tetragonal SeI$_2$ [P4$_2$/mnm, #136]
functional: rev-vdW-DF2
E$_f$: 0.1 eV/atom

CaTiF6 [Fm-3m]
functional: r2SCAN0
calculated bandgap energy: 8.4 eV

cubic Rb [Im-3m, #229]
functional: GGA-PBEsol
room-temperature resistivity: 14 μΩ·cm
measured: resistivity 12.5 μΩ cm (bcc, 293.15 K)

B2 LuZn
functional: r²SCAN
300 K resistivity of 8-nm-wide square nanowires calculated with the r²SCAN functional: 30.8 μΩ·cm